DFT results

double perovskite Cs2NaFeCl6 (Fm-3m) | revTPSS (remark: in its own antiferromagnetic order) | net magnetic moment: 0.00 μB per formula unit